Calculated properties

Task: estimate the r²SCAN result for Cu2In3 [P-3m1].
Answer: root mean square Fermi velocity 11.13 10⁵ m/s, ωp (E ∥ a) 7.69 eV, ωp,b 7.69 eV and ħω_p,c 7.38 eV

Q: What does r²SCAN give for sigma-AlTa2?
A: The root mean square Fermi velocity is 2.53 10⁵ m/s, the ωp (E ∥ a) is 2.12 eV, the ωp,b is 2.12 eV and the ħω_p,c is 2.58 eV.

Q: What does r²SCAN give for ScTi4N4 [I4/m]?
A: The root mean square Fermi velocity is 4.32 10⁵ m/s, the ωp (E ∥ a) is 3.02 eV, the ωp,b is 3.02 eV and the ħω_p,c is 4.84 eV.